DFT results

formula, symmetry, theory, cell volume V [Å³], number of formula units Z
Hg3Se2Te, C222, PET-OMAD-S+D3(BJ) (machine-learned potential), 711.4, 4